1. Ag4CuAuNb2Te8 (space group #119): PET-OMat-S (machine-learned potential) volume of the unit cell 1026 Å³, number of atoms in the cell 32
2. Pb2SnSe3 (space group #164): PBEsol volume of the unit cell 165.4 Å³, number of formula units Z 1
3. Ni2TaAl3 (space group #65): PBEsol volume of the unit cell 162.0 Å³, number of formula units Z 2, volume per atom 13.50 Å³
4. Si2BP (space group #122): r²SCAN volume of the unit cell (Z = 4) 243.2 Å³, volume per atom 15.20 Å³
5. Li3Ca3Zn5Sn (space group #44): AM05 volume of the unit cell 481.3 Å³, number of atoms in the cell 24
6. MoTe2 (space group Pmn21): r2SCAN+rVV10 volume of the unit cell 312.6 Å³, number of formula units Z 4, volume per atom 26.05 Å³
7. Na2InYIBr5 (space group #1): r²SCAN volume of the unit cell (Z = 1) 346.2 Å³
8. CaCdLi10 (space group #191): PET-OMAD-S (machine-learned potential) volume of the unit cell (Z = 1) 259.4 Å³, volume per atom 21.62 Å³
9. TaNbP2 (space group #8): MACE-MPA-0 (machine-learned potential) volume of the unit cell 247.6 Å³, number of atoms in the cell 16
10. PdNiIn3 (space group #156): MACE-MPA-0 (machine-learned potential) volume of the unit cell 97.29 Å³, number of atoms in the cell 5
11. YCu4Al2 (space group #139): r²SCAN volume of the unit cell (14 atoms) 206.2 Å³, volume per atom 14.73 Å³
12. Cd2Hg3SSe4 (space group #160): Hartree-Fock+SOC volume of the unit cell (hexagonal axes) 911.7 Å³, number of atoms in the cell 30
13. WCuAl (space group #151): r2SCAN+SOC volume of the unit cell 127.9 Å³, number of atoms in the cell 9
14. sulvanite copper niobium selenide (space group #215): PBE0 volume of the unit cell 188.6 Å³, number of atoms in the cell 8
15. Cu3FeGa4O9 (space group P-6m2): r2SCAN+U volume of the unit cell 187.2 Å³, number of formula units Z 1
16. In2B3N5 (space group I-4m2): SCAN+rVV10 volume of the unit cell 180.3 Å³, number of atoms in the cell 20, volume per atom 9.016 Å³
17. GaAl4P2As3 (space group #160): HSE06 volume of the unit cell (hexagonal axes, 30 atoms) 658.0 Å³
18. Ta6CrMo5 (space group #71): CHGNet 0.3.0 (machine-learned potential) volume of the unit cell 396.1 Å³, number of formula units Z 2
19. TaMo5 (space group #65): LDA volume of the unit cell (Z = 2) 185.0 Å³
20. Zr2NiAg (space group #225): LDA volume of the unit cell (16 atoms) 276.8 Å³
21. Co2Pd3Ni4 (space group #12): PBEsol volume of the unit cell (Z = 2) 215.0 Å³, volume per atom 11.94 Å³
22. TiMo3Co8 (space group #115): r²SCAN (remark: doubtful) volume of the unit cell (12 atoms) 149.7 Å³
23. O1-cobalt dioxide (space group #164): r2SCAN+U+rVV10 volume of the unit cell (Z = 1) 29.55 Å³
24. LaRuSi (space group #129): PBE volume of the unit cell 131.1 Å³, number of atoms in the cell 6, volume per atom 21.84 Å³
25. Sn2CGe (space group Pmn21): LDA volume of the unit cell (Z = 2) 163.2 Å³, volume per atom 20.40 Å³
26. Mn18VO20 (space group #111): r2SCAN+U volume of the unit cell 525.7 Å³, number of formula units Z 1, volume per atom 13.48 Å³
27. Hf3Te (space group #129): r2SCAN+rVV10 volume of the unit cell (Z = 2) 190.4 Å³
28. Ni3Zn3Al (space group #166): HISS volume of the unit cell (hexagonal axes) 272.4 Å³, number of atoms in the cell 21
29. Fr2K2OBr2 (space group I4/mmm): HSE06 volume of the unit cell (14 atoms) 530.8 Å³
30. CdZn2S3 (space group Imm2): LDA volume of the unit cell 245.1 Å³, number of atoms in the cell 12
31. NaCaHfNbO6 (space group #216): r²SCAN volume of the unit cell 516.2 Å³, number of atoms in the cell 40
32. hexagonal close-packed ruthenium: r²SCAN volume of the unit cell (2 atoms) 27.09 Å³, volume per atom 13.55 Å³